cubic silver antimonide Ag7Sb (Fm-3m)
functional: r2SCAN meta-GGA
real part of the dielectric function at 633 nm: -19
imaginary permittivity ε″ at 633 nm: 10

MgAgP (P63/mmc)
functional: r2SCAN meta-GGA
real part of the dielectric function at 633 nm: 19
imaginary permittivity ε″ at 633 nm: 15

Tb2BiO2 (I4/mmm)
functional: r2SCAN meta-GGA
real part of the dielectric function at 633 nm: 0.46
imaginary permittivity ε″ at 633 nm: 0.45

YIr2GeSi (P4/nmm)
functional: r2SCAN meta-GGA
real part of the dielectric function at 633 nm: -3.4
imaginary permittivity ε″ at 633 nm: 17

orthorhombic Ca4Cu3Al intermetallic (Pmm2)
functional: r2SCAN meta-GGA
real part of the dielectric function at 633 nm: -9.3
imaginary permittivity ε″ at 633 nm: 8.7

rhombohedral PtAu3 intermetallic (R-3m)
functional: r2SCAN meta-GGA
real part of the dielectric function at 633 nm: -9.4
imaginary permittivity ε″ at 633 nm: 14

orthorhombic lanthanum aluminum germanide La2Al3Ge (Pmm2)
functional: r2SCAN meta-GGA
real part of the dielectric function at 633 nm: -0.95
imaginary permittivity ε″ at 633 nm: 17

trigonal Y3SiS2 (P-3m1)
functional: r2SCAN meta-GGA
real part of the dielectric function at 633 nm: 1.9
imaginary permittivity ε″ at 633 nm: 9.6

tetragonal lanthanum iridium palladium phosphide LaIrPdP2 (P4/nmm)
functional: r2SCAN meta-GGA
real part of the dielectric function at 633 nm: 1.1
imaginary permittivity ε″ at 633 nm: 9.9

Zr3NbBi (C2/m)
functional: r2SCAN meta-GGA
real part of the dielectric function at 633 nm: 2.7
imaginary permittivity ε″ at 633 nm: 25

orthorhombic La2Pd2Pt intermetallic (Immm)
functional: r2SCAN meta-GGA
real part of the dielectric function at 633 nm: 1.9
imaginary permittivity ε″ at 633 nm: 14

monoclinic strontium nickel antimonide Sr2NiSb2 (C2/m)
functional: r2SCAN+rVV10
real part of the dielectric function at 633 nm: 3.6
imaginary permittivity ε″ at 633 nm: 12

tetragonal francium copper bromide Fr3Cu2Br7 (I4/mmm)
functional: r2SCAN+rVV10
real part of the dielectric function at 633 nm: 0.47
imaginary permittivity ε″ at 633 nm: 1.1

orthorhombic NiSbAs (Pmn2_1)
functional: r2SCAN meta-GGA
real part of the dielectric function at 633 nm: 6.2
imaginary permittivity ε″ at 633 nm: 35

orthorhombic SrAu5In2 intermetallic (Immm)
functional: r2SCAN meta-GGA
real part of the dielectric function at 633 nm: -13
imaginary permittivity ε″ at 633 nm: 17

orthorhombic MgHfZn6 intermetallic (Amm2)
functional: r2SCAN meta-GGA
real part of the dielectric function at 633 nm: -2.4
imaginary permittivity ε″ at 633 nm: 29